With r²SCAN with HSE06's shift, we obtain for amorphous Ga<sub>0.52</sub>In<sub>0.39</sub>Sn<sub>0.09</sub>O<sub>x</sub> (remark: a learned potential made the glass) a refractive index at 633 nm of 1.999. Calculations on amorphous Ga<sub>0.29</sub>In<sub>0.29</sub>Sn<sub>0.28</sub>Hf<sub>0.14</sub>O<sub>1.71</sub> with r²SCAN with HSE06's shift (remark: a learned potential made the glass) yield a refractive index at 633 nm of 2.023. With r²SCAN with HSE06's shift, we obtain for amorphous Sn<sub>0.64</sub>Ga<sub>0.36</sub>O<sub>1.82</sub> (remark: a learned potential made the glass) a refractive index at 633 nm of 2.019. With r²SCAN with HSE06's shift, we obtain for amorphous Ga<sub>0.39</sub>Zn<sub>0.33</sub>In<sub>0.28</sub>O<sub>x</sub> (remark: a learned potential made the glass) a refractive index at 633 nm of 2.014.